Computed values

In<sub>2</sub>CrCl<sub>4</sub> in I4/mmm by r2SCAN+U+rVV10 -> volume-specific absorption cross-section σ<sub>abs</sub>/V of a small sphere in H₂O (400–700 nm) 2.0 μm²/μm³, volume-specific absorption cross-section σ<sub>abs</sub>/V of a small sphere in H₂O (700–1350 nm) 5.2 μm²/μm³